## Li2Au4AlSn (R-3m)
DFT (r2SCAN) results
unscreened Drude plasma energy: 7.23 eV
minimum unscreened plasma energy over polarizations: 7.11 eV
lowest plasmon energy ħω_pl: 11.33 eV
plasmonic quality factor −ε_1/ε_2 at 633 nm: 0.54
solar absorptance of an opaque sample: 24 %
luminous transmittance T_lum for a 10 nm thin film: 18 %

## Rh5AgGa4 (P4/mmm)
DFT (r2SCAN) results
unscreened Drude plasma energy: 4.37 eV
minimum unscreened plasma energy over polarizations: 3.47 eV
lowest plasmon energy ħω_pl: 13.34 eV
solar absorptance of an opaque sample: 44 %
luminous transmittance T_lum for a 10 nm thin film: 27 %
bandwidth of hyperbolic dispersion: 0.00 eV

## Ba2PdGa7 (P-4m2)
DFT (r2SCAN) results
unscreened Drude plasma energy: 4.07 eV
minimum unscreened plasma energy over polarizations: 3.18 eV
lowest plasmon energy ħω_pl: 11.96 eV
plasmonic quality factor −ε_1/ε_2 at 633 nm: 0.15
solar absorptance of an opaque sample: 39 %
luminous transmittance T_lum for a 10 nm thin film: 20 %

## PtCaGeSi (No. 63)
DFT (r2SCAN) results
unscreened Drude plasma energy: 5.00 eV
minimum unscreened plasma energy over polarizations: 3.40 eV
lowest plasmon energy ħω_pl: 16.63 eV
plasmonic quality factor −ε_1/ε_2 at 633 nm: 0.13
solar absorptance of an opaque sample: 44 %
luminous transmittance T_lum for a 10 nm thin film: 42 %

## CuIr2Te4 (Fd-3m)
DFT (r2SCAN) results
unscreened Drude plasma energy: 2.29 eV
lowest plasmon energy ħω_pl: 18.58 eV
solar absorptance of an opaque sample: 59 %
luminous transmittance T_lum for a 10 nm thin film: 30 %
average interband ε₂ between 800 and 2500 nm: 13

## calcium platinum tin antimonide (Ca₂Pt₄SnSb₃) (No. 115)
DFT (r2SCAN) results
unscreened Drude plasma energy: 4.70 eV
minimum unscreened plasma energy over polarizations: 4.05 eV
lowest plasmon energy ħω_pl: 13.54 eV
plasmonic quality factor −ε_1/ε_2 at 633 nm: 0.33
solar absorptance of an opaque sample: 42 %
luminous transmittance T_lum for a 10 nm thin film: 40 %

## intermetallic Ca₂Rh₂Al₃ (No. 12)
DFT (r2SCAN) results
unscreened Drude plasma energy: 3.96 eV
minimum unscreened plasma energy over polarizations: 2.89 eV
lowest plasmon energy ħω_pl: 14.29 eV
plasmonic quality factor −ε_1/ε_2 at 633 nm: 0.36
solar absorptance of an opaque sample: 42 %
luminous transmittance T_lum for a 10 nm thin film: 39 %

## intermetallic LaAl (No. 57)
DFT (r2SCAN) results
unscreened Drude plasma energy: 1.71 eV
minimum unscreened plasma energy over polarizations: 1.47 eV
lowest plasmon energy ħω_pl: 11.96 eV
plasmonic quality factor −ε_1/ε_2 at 633 nm: 0.14
solar absorptance of an opaque sample: 37 %
luminous transmittance T_lum for a 10 nm thin film: 18 %

## ytterbium copper silicide (YbCu₂Si₂) (No. 139)
DFT (r2SCAN) results
unscreened Drude plasma energy: 4.67 eV
minimum unscreened plasma energy over polarizations: 4.41 eV
lowest plasmon energy ħω_pl: 16.68 eV
plasmonic quality factor −ε_1/ε_2 at 633 nm: 0.02
solar absorptance of an opaque sample: 43 %
luminous transmittance T_lum for a 10 nm thin film: 38 %

## intermetallic Mg₃Cu₄ (No. 139)
DFT (r2SCAN) results
unscreened Drude plasma energy: 7.71 eV
minimum unscreened plasma energy over polarizations: 7.49 eV
lowest plasmon energy ħω_pl: 12.43 eV
plasmonic quality factor −ε_1/ε_2 at 633 nm: 0.62
solar absorptance of an opaque sample: 21 %
luminous transmittance T_lum for a 10 nm thin film: 24 %

## Ir₄Ca₂GeAs₃ (No. 115)
DFT (r2SCAN) results
unscreened Drude plasma energy: 3.67 eV
minimum unscreened plasma energy over polarizations: 2.03 eV
lowest plasmon energy ħω_pl: 19.40 eV
plasmonic quality factor −ε_1/ε_2 at 633 nm: 0.14
solar absorptance of an opaque sample: 44 %
luminous transmittance T_lum for a 10 nm thin film: 35 %

## intermetallic Sc₃Zr (No. 194)
DFT (r2SCAN) results
unscreened Drude plasma energy: 2.82 eV
minimum unscreened plasma energy over polarizations: 2.10 eV
lowest plasmon energy ħω_pl: 6.29 eV
solar absorptance of an opaque sample: 43 %
luminous transmittance T_lum for a 10 nm thin film: 21 %
bandwidth of hyperbolic dispersion: 0.00 eV

## intermetallic VIrAl₂ (No. 123)
DFT (r2SCAN) results
unscreened Drude plasma energy: 2.75 eV
minimum unscreened plasma energy over polarizations: 2.04 eV
lowest plasmon energy ħω_pl: 21.66 eV
solar absorptance of an opaque sample: 47 %
luminous transmittance T_lum for a 10 nm thin film: 21 %
bandwidth of hyperbolic dispersion: 0.04 eV

## intermetallic ScGa₂ (No. 74)
DFT (r2SCAN) results
unscreened Drude plasma energy: 4.36 eV
minimum unscreened plasma energy over polarizations: 4.01 eV
lowest plasmon energy ħω_pl: 14.70 eV
solar absorptance of an opaque sample: 43 %
luminous transmittance T_lum for a 10 nm thin film: 20 %
bandwidth of hyperbolic dispersion: 0.00 eV

## barium platinum antimonide (BaPtSb) (No. 187)
r2SCAN+rVV10 results
unscreened Drude plasma energy: 4.31 eV
minimum unscreened plasma energy over polarizations: 1.66 eV
lowest plasmon energy ħω_pl: 2.95 eV
interband threshold energy E_ib: 0.40 eV
width of the transparent region above the plasmon frequency: 0.00 eV
plasmonic quality factor −ε_1/ε_2 at 633 nm: 0.43

## yttrium copper gold antimonide (Y₄Cu₂AuSb₈) (No. 121)
DFT (r2SCAN) results
unscreened Drude plasma energy: 4.81 eV
minimum unscreened plasma energy over polarizations: 2.75 eV
lowest plasmon energy ħω_pl: 14.99 eV
solar absorptance of an opaque sample: 43 %
luminous transmittance T_lum for a 10 nm thin film: 27 %
bandwidth of hyperbolic dispersion: 0.00 eV

## Y₆PTe₅ (No. 12)
r2SCAN+rVV10 results
unscreened Drude plasma energy: 2.37 eV
minimum unscreened plasma energy over polarizations: 2.20 eV
lowest plasmon energy ħω_pl: 16.06 eV
solar absorptance of an opaque sample: 58 %
luminous transmittance T_lum for a 10 nm thin film: 66 %
bandwidth of hyperbolic dispersion: 0.00 eV

## intermetallic LaPd₂Al₂ (No. 139)
DFT (r2SCAN) results
unscreened Drude plasma energy: 5.41 eV
minimum unscreened plasma energy over polarizations: 5.20 eV
lowest plasmon energy ħω_pl: 12.76 eV
plasmonic quality factor −ε_1/ε_2 at 633 nm: 0.79
solar absorptance of an opaque sample: 30 %
luminous transmittance T_lum for a 10 nm thin film: 46 %

## LaSiP (Cmcm)
DFT (r2SCAN) results
unscreened Drude plasma energy: 4.18 eV
minimum unscreened plasma energy over polarizations: 0.74 eV
lowest plasmon energy ħω_pl: 15.01 eV
solar absorptance of an opaque sample: 52 %
bandwidth of hyperbolic dispersion: 1.52 eV

## Fe5B2 (Cmmm)
DFT (r2SCAN) results
unscreened Drude plasma energy: 4.16 eV
minimum unscreened plasma energy over polarizations: 3.52 eV
lowest plasmon energy ħω_pl: 22.96 eV
solar absorptance of an opaque sample: 41 %
luminous transmittance T_lum for a 10 nm thin film: 20 %
bandwidth of hyperbolic dispersion: 0.00 eV

## NaAu2Ga4 (Pnma)
DFT (r2SCAN) results
unscreened Drude plasma energy: 4.22 eV
minimum unscreened plasma energy over polarizations: 3.40 eV
lowest plasmon energy ħω_pl: 13.27 eV
plasmonic quality factor −ε_1/ε_2 at 633 nm: 0.55
solar absorptance of an opaque sample: 30 %
luminous transmittance T_lum for a 10 nm thin film: 21 %

## intermetallic Nb₂Zn₃Al₃ (No. 47)
DFT (r2SCAN) results
unscreened Drude plasma energy: 4.96 eV
minimum unscreened plasma energy over polarizations: 4.90 eV
lowest plasmon energy ħω_pl: 16.72 eV
solar absorptance of an opaque sample: 49 %
luminous transmittance T_lum for a 10 nm thin film: 27 %
bandwidth of hyperbolic dispersion: 0.00 eV

## intermetallic TaRhPd (No. 107)
DFT (r2SCAN) results
unscreened Drude plasma energy: 4.04 eV
minimum unscreened plasma energy over polarizations: 3.45 eV
lowest plasmon energy ħω_pl: 11.55 eV
solar absorptance of an opaque sample: 49 %
luminous transmittance T_lum for a 10 nm thin film: 24 %
bandwidth of hyperbolic dispersion: 0.00 eV

## intermetallic Sr₂Au₇Bi (No. 115)
DFT (r2SCAN) results
unscreened Drude plasma energy: 4.19 eV
minimum unscreened plasma energy over polarizations: 3.19 eV
plasmonic quality factor −ε_1/ε_2 at 633 nm: 0.61
solar absorptance of an opaque sample: 37 %
luminous transmittance T_lum for a 10 nm thin film: 38 %
bandwidth of hyperbolic dispersion: 0.00 eV